Calculated properties

## Ti3Co2PtGe3 (R32)
PBEsol+DMFT results
largest lasting moment of a d shell in the paramagnet: 0.333 μB
largest instantaneous moment of a d shell: 1.639 μB
mass enhancement of the quasiparticles: 1.429

## monoclinic PdAgF₄ (#12)
PBEsol+DMFT results
largest lasting moment of a d shell in the paramagnet: 1.578 μB
largest instantaneous moment of a d shell: 1.718 μB

## tetragonal CuFeBi (#129), uniaxial strain ε = -0.8% along [001]
PBEsol+DMFT results
largest lasting moment of a d shell in the paramagnet: 1.985 μB
largest instantaneous moment of a d shell: 2.405 μB
mass enhancement of the quasiparticles: 4.832

## orthorhombic ScCoAlGa (#36)
PBEsol+DMFT results
largest lasting moment of a d shell in the paramagnet: 0.136 μB
largest instantaneous moment of a d shell: 1.367 μB
mass enhancement of the quasiparticles: 1.159

## trigonal Hf₂VS₂Se₄ (#156)
PBEsol+DMFT results
largest lasting moment of a d shell in the paramagnet: 1.149 μB
largest instantaneous moment of a d shell: 2.014 μB
mass enhancement of the quasiparticles: 2.072

## orthorhombic perovskite yttrium scandate, Nb_Y, 25% Nb-doped
PBEsol+DMFT results
largest lasting moment of a d shell in the paramagnet: 1.742 μB
largest instantaneous moment of a d shell: 2.033 μB

## rhombohedral TaV₂C₂ (#166)
PBEsol+DMFT results
largest lasting moment of a d shell in the paramagnet: 0.161 μB
largest instantaneous moment of a d shell: 1.779 μB
mass enhancement of the quasiparticles: 1.209

## tetragonal Sc₂MnFeAu₈ (#139)
PBEsol+DMFT results
largest lasting moment of a d shell in the paramagnet: 3.878 μB
largest instantaneous moment of a d shell: 3.967 μB

## Mn2MoN (R3m), +2% biaxial strain in the (11-20) plane, other dimensions held
PBEsol+DMFT results
largest lasting moment of a d shell in the paramagnet: 1.594 μB
largest instantaneous moment of a d shell: 2.546 μB
mass enhancement of the quasiparticles: 2.581

## tetragonal Ta₅Pd₂ (#139)
PBEsol+DMFT results
largest lasting moment of a d shell in the paramagnet: 0.019 μB
largest instantaneous moment of a d shell: 0.804 μB
mass enhancement of the quasiparticles: 1.004

## MnFe3Co3Pt (P4mm)
PBEsol+DMFT results
remark: not the ground state
largest lasting moment of a d shell in the paramagnet: 3.248 μB
largest instantaneous moment of a d shell: 3.489 μB

## tetragonal Hf₂ZrTiN₄ (#123)
PBEsol+DMFT results
largest lasting moment of a d shell in the paramagnet: 0.219 μB
largest instantaneous moment of a d shell: 1.473 μB

## tetragonal Pb₄Fe₃O₈Cl (#123), external pressure of 6 GPa
PBEsol+DMFT results
largest lasting moment of a d shell in the paramagnet: 4.660 μB
largest instantaneous moment of a d shell: 4.692 μB

## cubic TiFeCoSi (#216), under biaxial strain of -0.75% in the (001) plane
PBEsol+DMFT results
largest lasting moment of a d shell in the paramagnet: 0.496 μB
largest instantaneous moment of a d shell: 1.686 μB
mass enhancement of the quasiparticles: 1.754

## tetragonal Pt₄CoAl₅ (#123), +1.5% shear, axes [001] and [100]
PBEsol+DMFT results
largest lasting moment of a d shell in the paramagnet: 0.399 μB
largest instantaneous moment of a d shell: 1.350 μB
mass enhancement of the quasiparticles: 1.310

## tetragonal FeRh₄AuGa₂ (#123), under biaxial strain of -3% in the (001) plane
PBEsol+DMFT results
largest lasting moment of a d shell in the paramagnet: 2.767 μB
largest instantaneous moment of a d shell: 2.957 μB

## tetragonal VS₂ (vanadium disulfide) (#136), +3.38% shear, axes [001] and [110]
PBEsol+DMFT results
largest lasting moment of a d shell in the paramagnet: 0.450 μB
largest instantaneous moment of a d shell: 1.856 μB
mass enhancement of the quasiparticles: 1.409

## TiN (titanium mononitride)
PBEsol+DMFT results
largest lasting moment of a d shell in the paramagnet: 0.090 μB
largest instantaneous moment of a d shell: 1.426 μB
mass enhancement of the quasiparticles: 1.186

## cubic Pd₇Ni (#225)
PBEsol+DMFT results
largest lasting moment of a d shell in the paramagnet: 0.912 μB
largest instantaneous moment of a d shell: 1.037 μB

## orthorhombic Fe₂PtPd (#47)
PBEsol+DMFT results
largest lasting moment of a d shell in the paramagnet: 2.632 μB
largest instantaneous moment of a d shell: 2.837 μB

## wurtz-stannite MgCu₂SiS₄, Pd_Cu, substitution level 1/8
PBEsol+DMFT results
largest lasting moment of a d shell in the paramagnet: 0.023 μB
largest instantaneous moment of a d shell: 0.402 μB

## (0001)-oriented hexagonal MnAu₃ surface (#194), d_slab = 11.7 Å
PBEsol+DMFT results
remark: not the ground state
largest lasting moment of a d shell in the paramagnet: 4.034 μB
largest instantaneous moment of a d shell: 4.098 μB

## (110)-oriented monoclinic Pt₄Ni₅ surface (#12), d_slab = 6.7 Å
PBEsol+DMFT results
largest lasting moment of a d shell in the paramagnet: 0.792 μB
largest instantaneous moment of a d shell: 1.076 μB

## cubic TiRu₇ (#225)
PBEsol+DMFT results
largest lasting moment of a d shell in the paramagnet: 0.137 μB
largest instantaneous moment of a d shell: 1.595 μB
mass enhancement of the quasiparticles: 1.214